Calculated properties

formula	symmetry	theory	result
Co3FePd4Pt	Cm	MACE-MPA-0 (machine-learned potential)	conventional cell volume (Z = 2) 249.5 Å³
TiVCd	I4mm	DFT-PBEsol	conventional cell volume (Z = 2) 97.52 Å³
ordered AuInSe0.5S1.5	C2	r2SCAN+D3(BJ)-ATM	volume of the unit cell 396.0 Å³; number of atoms in the cell 16; volume per atom 24.75 Å³
ordered Mg0.8Cd0.2Te	P3m1	PET-MAD-S 1.6 (machine-learned potential)	unit cell volume (20 atoms) 681.8 Å³